Simulation summary

| Compound | Space group | Theory | Range-separation parameter [Å⁻¹] |
|---|---|---|---|
| rhombohedral LaAlO3 | R-3c | a fit to the RPA's screening (on r2SCAN's bands) | 1.50 |
| Li₂BeSe₂ | Ibam | a fit to the RPA's screening (on r2SCAN's bands) | 1.20 |
| silver bismuth disulfide | C2/c | a fit to the RPA's screening (on r2SCAN's bands) | 1.27 |
| KSn₂I₄Br | I4/mcm | a fit to the RPA's screening (on r2SCAN's bands) | 1.14 |